Simulation summary

Bi4Ge5RuO18 in P1, triclinic by r²SCANh => enthalpy of formation -1.52 eV atom⁻¹
scandium gallium aluminum nitride (ScGaAl2N4) in P4mm, tetragonal by LDA (remark: doubtful: it includes the strain energy of another functional's geometry) => enthalpy of formation -1.37 eV atom⁻¹